Simulation summary

compound, space group, method, unit cell volume (Z = 2) [Å³]
C16H17ClO, P-1, r2SCAN+rVV10, 606.9